First-principles data

When LiBS3 (Pnma, no. 62) is calculated with G0W0 from r2SCAN, before the exciton, the theoretical band gap by G0W0, before the exciton is 2.98 eV.
We ran G0W0 from r2SCAN, before the exciton on monoclinic aluminum niobate and found that its theoretical band gap by G0W0, before the exciton is 5.93 eV.